First-principles data

Formula; Space group; Method; Result
trigonal Pb₂NiF₆; P-3, #147; HSE06; total magnetic moment per formula unit 2.00 μB
TiVO4; I-4m2; SCAN; net moment 1.00 μB/formula unit